Computed values

According to r²SCAN+rVV10, KTl₂InBr₆ in #148 has a hole mass (in the ab plane) of 1.7 m_e and a hole mass (along c) of 6.7 m_e.
At the DFT (r2SCAN) level, Bi₂CrO₆ in #41 shows a hole mass (along c) of 3.0 m_e, a hole mass (along b) of 3.5 m_e and a hole mass (along a) of 6.3 m_e.
According to DFT (r2SCAN), Sc₃C₂Br in #194 has a hole mass (in the ab plane) of 1.1 m_e and a hole mass (along c) of 1.8 m_e.
At the DFT (r2SCAN) level, Sr₃Y(BO₃)₃ in #148 shows a hole mass (in the ab plane) of 10 m_e and a hole mass (along c) of 7.0 m_e.
At the r²SCAN+rVV10 level, C₄H₁₀CdCl₄F₆N₂ in #15 shows a hole mass (along c) of 2.1 m_e and a hole mass (along b) of 2.2 m_e.
According to r²SCAN+rVV10, Na₂CeTbSe₄ in #10 has a hole mass (along b) of 20 m_e.
According to r²SCAN+U+rVV10, RbNiBr₃ in #194 has a hole mass (in the ab plane) of 1.8 m_e and a hole mass (along c) of 6.4 m_e.
At the r²SCAN+U level, Na₄LiNi₅O₁₀ in #12 shows a hole mass (at 12° from [10−1]) of 2.1 m_e, a hole mass (along b) of 2.6 m_e and a hole mass (at 27° from the normal to the ab plane) of 7.8 m_e.
According to r²SCAN+rVV10, lizardite-1T (Mg₃Si₂O₅(OH)₄) has a hole mass (in the ab plane) of 2.8 m_e.
According to r²SCAN+rVV10, C₃₀H₂₂ in #2 has a hole mass (at 5° from [1−10]) of 1.8 m_e, a hole mass (at 16° from the normal to the ab plane) of 3.5 m_e and a hole mass (at 20° from [110]) of 33 m_e.
According to DFT (r2SCAN), Ba₃BN₃ in #123 has a hole mass (in the ab plane) of 0.57 m_e and a hole mass (along c) of 14 m_e.
According to r²SCAN+U, CoScO₃ perovskite has a hole mass (along a) of 2.9 m_e, a hole mass (along c) of 4.7 m_e and a hole mass (along b) of 6.7 m_e.
At the DFT (r2SCAN) level, Na₄Pd₃O₈ in #166 shows a hole mass (in the ab plane) of 5.6 m_e and a hole mass (along c) of 4.4 m_e.
According to r²SCAN+rVV10, C₁₃H₂₀BNO₂ in #2 has a hole mass (at 20° from [1−11]) of 9.0 m_e, a hole mass (at 22° from [10−1]) of 12 m_e and a hole mass (at 2° from [110]) of 29 m_e.
According to r²SCAN+rVV10, CsLaCdSe₃ in #63 has a hole mass (along a) of 1.1 m_e, a hole mass (along b) of 2.3 m_e and a hole mass (along c) of 7.1 m_e.
According to r²SCAN+rVV10, LaSBr in #14 has a hole mass (along c) of 0.46 m_e, a hole mass (along b) of 5.3 m_e and a hole mass (normal to the bc plane) of 26 m_e.